Calculated properties

Ni20Ga3B6 (nickel gallium boride) [Fm-3m] was studied in r²SCAN, where its real part of the dielectric function at 633 nm equals -5.7 and its absorptive part ε2 of the complex permittivity for 633 nm light equals 19.

Within r²SCAN+U shifted to the HSE06 gap, CsFeBP2O8(OH) [P21/c] is found to have an energy at which direct absorption first reaches 1 per micrometre of 4.21 eV, a calculated absorption onset energy minus bandgap of 0.04 eV, an energy at which direct absorption first reaches 10 per micrometre of 4.36 eV, a direct absorption coefficient at 589 nm of 0.00 per μm and a η_max of an ideal 0.5 μm thick solar cell (direct transitions only) of 0.0 %.

Within r²SCAN, Cu3Sn(PO4)4 [Pm] is found to have a stiffness coefficient c44 of 34.1 GPa, a stiffness coefficient c55 of 32.7 GPa, a stiffness coefficient c66 of 5.9 GPa, a stiffness coefficient c15 of 2.8 GPa, a stiffness coefficient c25 of 2.4 GPa and a stiffness coefficient c35 of 15.5 GPa.

Within r²SCAN, LiRh3O6 [I41/amd] is found to have a heat of formation of -1.1 eV atom⁻¹.

Y4AlSeS2 [P2/m] was studied in r²SCAN, where its stiffness coefficient c11 equals 132 GPa, its stiffness coefficient c12 equals 42.3 GPa, its stiffness coefficient c13 equals 48.7 GPa, its stiffness coefficient c22 equals 132 GPa, its stiffness coefficient c23 equals 58.9 GPa and its stiffness coefficient c33 equals 123 GPa.

Interstitial H in Ca5Ga6O14 [Cmc21] (in the growth that favours it most) was studied in r²SCAN with HSE06 band edges, where its formation energy (charge +1, Fermi level at VBM) equals -2.45 eV and its formation energy (charge -1, Fermi level at VBM) equals 5.64 eV.

Within r²SCAN, Zr11Ir4Zn9 [Cmmm] is found to have a total spin magnetic moment with spin-orbit coupling of 2.17 μB per formula unit.

Within r²SCAN+rVV10, C6H16ClN [P31c] is found to have a stiffness coefficient c11 of 24.8 GPa, a stiffness coefficient c12 of 11.4 GPa, a stiffness coefficient c13 of 3.2 GPa, a stiffness coefficient c33 of 30.3 GPa, a stiffness coefficient c44 of 0.6 GPa and a stiffness coefficient c15 of 0.1 GPa.